First-principles data

r2SCAN run on Li4RuSbO6 [C2] finished: conventional cell volume (24 atoms) = 226.8 Å³
r2SCAN run on Ag3Ge2Si3P6 [#217] finished: conventional cell volume = 1065 Å³, number of atoms in the cell = 56
rev-vdW-DF2 run on Pb2GeO4 [P1] finished: conventional cell volume (14 atoms) = 232.4 Å³
vdW-DF3-opt1 run on Ti6InGaN2 [Fm-3m] finished: conventional cell volume = 557.9 Å³, number of formula units Z = 4, volume per atom = 13.95 Å³
r2SCAN run on CoLa2Ge2 [#12] finished: conventional cell volume = 474.4 Å³, number of formula units Z = 4
MACE-MPA-0 (machine-learned potential) run on CoBaSi [#129] finished: conventional cell volume (Z = 2) = 164.6 Å³
LDA run on ZrO2 [#29] finished: conventional cell volume (12 atoms) = 131.4 Å³
r2SCAN run on Sn7C [#215] finished: conventional cell volume (Z = 1) = 237.9 Å³, volume per atom = 29.74 Å³
r2SCAN run on Sc4BN5 [#166] finished: conventional cell volume (hexagonal axes) = 343.2 Å³, number of atoms in the cell = 30
r2SCAN run on BaMg2Bi2 [P-3m1] finished: conventional cell volume (Z = 1) = 171.6 Å³
r2SCAN run on Ba2ZnB2O6 [#166] finished: conventional cell volume (hexagonal axes) = 412.5 Å³, number of atoms in the cell = 33
r2SCAN+SOC run on AuNb6Ta [#200] finished: conventional cell volume (Z = 1) = 144.4 Å³